DFT results

| formula | space group | functional | dNN(Si–Si) [Å] | minimum Pd–Si interatomic distance [Å] | minimum Pr–Si interatomic distance [Å] |
|---|---|---|---|---|---|
| Pd2PrSi2 | I4/mmm, #139 | r2SCAN | 2.40 | 2.48 | 3.23 |